Simulation summary

PdFe [Pm-3m, cubic] was studied in MACE-MPA-0 (machine-learned potential) (remark: not the ground state), where its unit cell volume (Z = 1) equals 28.70 Å³. Ac2ZnGe [Fm-3m] was studied in r2SCAN, where its unit cell volume equals 473.8 Å³ and its number of atoms in the cell equals 16. C3H3N3O2 [P2_1/c, monoclinic] was studied in r2SCAN+rVV10, where its unit cell volume (44 atoms) equals 414.0 Å³ and its volume per atom equals 9.410 Å³. Within rev-vdW-DF2, BeMgNH [R-3m, rhombohedral] is found to have a unit cell volume (hexagonal axes, Z = 6) of 210.0 Å³ and a volume per atom of 8.750 Å³. Within r2SCAN, MnSi2 [C2/m] is found to have a unit cell volume of 149.5 Å³, a number of formula units Z of 4 and a volume per atom of 12.46 Å³. Within PBEsol, ZnPb5STe5 [P3m1, trigonal] is found to have a unit cell volume of 464.0 Å³ and a number of formula units Z of 1. CuTa4 [I4/m, tetragonal] was studied in r2SCAN, where its unit cell volume (Z = 2) equals 169.9 Å³. Ca3SeO6 [R-3, rhombohedral] was studied in PBEsol, where its unit cell volume (hexagonal axes) equals 364.7 Å³ and its number of formula units Z equals 3. Within r2SCAN, Hf6C5O [C2/m] is found to have a unit cell volume of 297.4 Å³ and a number of formula units Z of 2. Within r2SCAN, AsO [P3m1, trigonal] is found to have a unit cell volume (Z = 12) of 596.9 Å³. Within PBEsol, BiTaNa2O6 [R3, rhombohedral] is found to have a unit cell volume (hexagonal axes, 30 atoms) of 373.6 Å³. NaTlI2O6 [R3, rhombohedral] was studied in r2SCAN, where its unit cell volume (hexagonal axes, 30 atoms) equals 524.7 Å³.